Computed values

Cu2WS4 [P-42m]
functional: r2SCAN+rVV10
unit cell volume: 150.4 Å³
number of formula units Z: 1

InGa$_{2}$Al$_{3}$N$_{6}$ [P3m1]
functional: PBEsol
unit cell volume: 138.7 Å³
number of formula units Z: 1

Ge$_{3}$As$_{4}$ [P$\bar{4}$3m]
functional: r2SCAN
unit cell volume: 163.0 Å³
number of formula units Z: 1

BaCu$_{2}$O$_{2}$ [I4$_{1}$/amd]
functional: PBEsol+D3(BJ)
unit cell volume: 310.9 Å³
number of atoms in the cell: 20
volume per atom: 15.54 Å³

TiVO$_{4}$ [P2$_{1}$/c]
functional: PBEsol
unit cell volume (Z = 2): 120.1 Å³

BaSrLa$_{2}$Sc$_{2}$HfRu$_{2}$As$_{2}$O$_{8}$ [I4mm]
functional: r2SCAN
unit cell volume (38 atoms): 588.2 Å³
volume per atom: 15.48 Å³

MoS3 [C2]
functional: r2SCAN+rVV10
unit cell volume: 1976 Å³
number of atoms in the cell: 96

Ag$_{2}$SnTe$_{2}$S [Cmc2$_{1}$]
functional: r2SCAN
unit cell volume (Z = 4): 724.1 Å³

GeSi$_{2}$ [I$\bar{4}$m2]
functional: SCAN
unit cell volume (Z = 4): 250.4 Å³
volume per atom: 20.87 Å³

AgIrF$_{6}$ [P4$_{2}$/mcm]
functional: r2SCAN
unit cell volume: 222.9 Å³
number of formula units Z: 2
volume per atom: 13.93 Å³

ordered Ta$_{0.25}$Nb$_{0.75}$Sb [Cm]
functional: PBE
unit cell volume (32 atoms): 685.9 Å³
volume per atom: 21.44 Å³

Hg3SiSe2F6 [P-3m1]
functional: r2SCAN+rVV10
unit cell volume: 211.0 Å³
number of atoms in the cell: 12
volume per atom: 17.58 Å³

Ba2AsBr [R-3m]
functional: r2SCAN+rVV10
unit cell volume (hexagonal axes, Z = 3): 456.6 Å³

Sb$_{2}$GaP$_{2}$As [Imm2]
functional: PET-OMat-S (machine-learned potential)
unit cell volume (12 atoms): 327.3 Å³

AlTiTa [P4/nmm]
functional: MACE-MPA-0 (machine-learned potential)
unit cell volume: 103.6 Å³
number of formula units Z: 2

ZrTaSi2 [Pmc21]
functional: PBEsol
unit cell volume: 128.2 Å³
number of formula units Z: 2
volume per atom: 16.03 Å³